Computed values

With r2SCAN + SOC, we obtain for V₂Mn₃Ga₃ (space group Immm, #71) a magnetic hardness parameter of 1.23, a bound on the energy product of 26 kJ/m³ and a spin magnetisation of 0.36 T. With r2SCAN + SOC, we obtain for Ca₃MnNi₈ (space group R3m, #160) a magnetic hardness parameter of 0.59, a bound on the energy product of 46 kJ/m³ and a spin magnetisation of 0.48 T. Calculations on ScTiNi14 (space group P4/mmm) with r2SCAN + SOC yield a magnetic hardness parameter of 1.36, a bound on the energy product of 42 kJ/m³ and a spin magnetisation of 0.46 T.